Calculated properties

the Cs-Mg-Cd-Sn compound Cs₄MgCdSn₂ (space group No. 12) (C2/m ordered phase, 33% dissimilar pairs) was studied in r2SCAN, where its D_calc equals 3.973 g/cm3, its mean NN distance equals 3.414 Å, its unit-cell parameter a equals 16.55 Å, its b-axis lattice constant equals 12.11 Å, its lattice constant c equals 11.37 Å and its β angle of the conventional unit cell equals 94.97 deg. Within r2SCAN, Ta₂AsP (space group No. 25) (superlattice with 4/4 periodicity) is found to have a D_calc of 11.71 g/cm3, a mean NN distance of 2.562 Å, a unit-cell parameter a of 3.379 Å, a b-axis lattice constant of 3.379 Å, a lattice constant c of 23.23 Å and a P–neighbour distance averaged over the 6 closest atoms of 2.551 Å. Within r2SCAN, Ba₂Nb₅V₃O₁₁N (space group No. 38) is found to have a D_calc of 6.62 g/cm3, an energy above the lowest-energy combination of other phases of 49 meV per atom, an atomization energy per atom of 6.47 eV per atom and a density of states at the Fermi level of 0.26 per eV per atom. Within r2SCAN, the Cu-Al compound CuAl (space group No. 123) is found to have a D_calc of 5.80 g/cm3. Experiment gives CuAl (body-centered orthorhombic) a density of 5.13 g/cm³. LiSbSe₂ (space group No. 8) was studied in r2SCAN, where its D_calc equals 4.87 g/cm3, its energy above the lowest-energy combination of other phases equals 8 meV per atom and its atomization energy per atom equals 3.00 eV per atom. gallium germanide (Ga₂Ge) (space group No. 51) was studied in r2SCAN, where its D_calc equals 5.87 g/cm3, its energy above the lowest-energy combination of other phases equals 172 meV per atom, its atomization energy per atom equals 3.01 eV per atom and its density of states at the Fermi level equals 0.29 per eV per atom. Within r2SCAN, Ba₃AgSi₂O₈ (space group No. 12) (remark: elastically unstable) is found to have a D_calc of 5.54 g/cm3. amorphous Si₀.₅₉Ta₀.₄₁OxNy (N/(N+O) = 0.2) was studied in a learned potential, where its mass density ρm equals 4.525 g/cm3, its atomic number density equals 67.074 atoms/nm³ and its average cation coordination equals 4.451. In₃AlAs₃P (space group No. 160) was studied in r2SCAN, where its D_calc equals 4.944 g/cm3, its mean NN distance equals 2.533 Å, its unit-cell parameter a equals 4.206 Å, its lattice constant c equals 41.25 Å and its average distance from the P site to its 4 nearest neighbors equals 2.518 Å. ZrNb2O7 (space group P2/c) was studied in r²SCAN+rVV10, where its D_calc equals 5.00 g/cm3 and its atomization energy per atom equals 7.09 eV per atom. Within r²SCAN+rVV10, BaAgAuSiTe₄ (space group No. 5) (remark: elastically unstable) is found to have a D_calc of 6.37 g/cm3. Within rev-vdW-DF2, α-NaFeO2-type SrHfN₂ (space group No. 166) is found to have a D_calc of 8.58 g/cm3 and an energy above the lowest-energy combination of other phases of -88 meV per atom. amorphous As₉Sb₂₃Se₆₈ was studied in a learned potential (remark: the network and its density may be an artifact of the potential), where its mass density ρm equals 4.903 g/cm3 and its atomic number density equals 33.383 atoms/nm³. amorphous Hf60La40 oxynitride with 46% N was studied in r²SCAN+rVV10 (remark: a learned potential made the glass), where its material density equals 8.09 g/cm3. actinium palladium germanide (AcPdGe₃) (space group No. 107) was studied in PBEsol, where its D_calc equals 8.90 g/cm3, its energy above the lowest-energy combination of other phases equals -60 meV per atom and its density of states at the Fermi level equals 0.23 per eV per atom. Within r²SCAN+rVV10, Sc5Sb4S (space group R-3m) is found to have a D_calc of 5.25 g/cm3, an energy above the lowest-energy combination of other phases of 42 meV per atom, an atomization energy per atom of 4.83 eV per atom and a density of states at the Fermi level of 0.25 per eV per atom. Ru₆Au₇Ge₂Si₃ (space group No. 123) was studied in r2SCAN, where its D_calc equals 13.84 g/cm3, its atomization energy per atom equals 4.86 eV per atom and its density of states at the Fermi level equals 0.364 per eV per atom. Within r2SCAN, CuPtAgAl (space group F-43m) is found to have a D_calc of 11.17 g/cm3, a mean NN distance of 2.668 Å, a unit-cell parameter a of 6.162 Å and an average distance from the Cu site to its 8 nearest neighbors of 2.668 Å. Within r²SCAN+U, scandium aluminum vanadium oxide (Sc₂AlVO₆) (space group No. 146) is found to have a D_calc of 4.24 g/cm3. amorphous Zn₀.₅₆Sn₀.₂₄Ga₀.₂O₁.₃₄ was studied in r²SCAN+rVV10 (remark: a learned potential made the glass), where its material density equals 5.81 g/cm3. LiGaGeSe₄ (space group No. 82) was studied in r²SCAN+rVV10, where its D_calc equals 4.55 g/cm3, its energy above the lowest-energy combination of other phases equals 1 meV per atom and its atomization energy per atom equals 3.51 eV per atom. Within r²SCAN+rVV10, bismuth platinum sulfide (BiPtS₃) (space group No. 12) is found to have a D_calc of 7.39 g/cm3, an energy above the lowest-energy combination of other phases of 118 meV per atom and an atomization energy per atom of 3.93 eV per atom. Ca₃SiO₅ (tricalcium silicate) (space group No. 215) was studied in HSE06, where its D_calc equals 3.075 g/cm3, its mean NN distance equals 1.974 Å, its unit-cell parameter a equals 4.977 Å and its average distance from the Ca site to its 6 nearest neighbors equals 2.419 Å. Experimentally, Ca3SiO5 (phase not stated) has a density of 3.15 g/cm³. Within r²SCANh, calcium zinc palladium oxide (Ca₇Zn₈PdO₁₆) (space group No. 31) is found to have a D_calc of 5.10 g/cm3 and an energy above the lowest-energy combination of other phases of 80 meV per atom. MgGeP2 (space group I-42d) was studied in r2SCAN, where its D_calc equals 2.99 g/cm3, its energy above the lowest-energy combination of other phases equals 4 meV per atom and its atomization energy per atom equals 3.49 eV per atom. In the lab, MgGeP2 (sphalerite, F-43m) shows a density of 2.92 g/cm³ (298 K, X-ray). Within r2SCAN, iridium vanadium oxide (IrVO₃) (space group No. 162) is found to have a D_calc of 9.37 g/cm3, an energy above the lowest-energy combination of other phases of 75 meV per atom, an atomization energy per atom of 5.87 eV per atom and a density of states at the Fermi level of 0.41 per eV per atom. Within r2SCAN, SrZn2MoN4 (space group P6522) is found to have a D_calc of 5.60 g/cm3, an energy above the lowest-energy combination of other phases of 67 meV per atom and an atomization energy per atom of 4.24 eV per atom. Within r2SCAN, the Cr-Mn-Ga compound Cr₃MnGa₂ (space group No. 99) is found to have a D_calc of 6.96 g/cm3, an energy above the lowest-energy combination of other phases of 40 meV per atom, an atomization energy per atom of 3.32 eV per atom and a density of states at the Fermi level of 0.54 per eV per atom. Within r2SCAN, CoGe₂ (cobalt digermanide) (space group No. 64) is found to have a D_calc of 8.00 g/cm3, an energy above the lowest-energy combination of other phases of 60 meV per atom, an atomization energy per atom of 4.17 eV per atom and a density of states at the Fermi level of 0.33 per eV per atom. In the lab, CoGe2 (face-centered orthorhombic) shows a density of 7.5 g/cm³. Within r²SCAN+rVV10, amorphous Al₀.₄Hf₀.₃₁Nb₀.₂₉O₁.₉₄₅ (remark: a learned potential made the glass) is found to have a material density of 5.755 g/cm3, a Young modulus of 124.354 GPa, an average cation CN of 5.512, a mean nearest-neighbour bond distance of 1.975 Å and an energy of formation of -3.250 eV per atom. Within r²SCAN+rVV10, barium phosphide (BaP₈) (space group No. 2) is found to have a D_calc of 3.22 g/cm3, an energy above the lowest-energy combination of other phases of -3 meV per atom and an atomization energy per atom of 3.81 eV per atom. Within a learned potential, amorphous Al₀.₅₂Si₀.₂₅Y₀.₂₃O₁.₆₂₅ is found to have a mass density ρm of 3.309 g/cm3, an atomic number density of 77.482 atoms/nm³ and an average cation coordination of 4.751.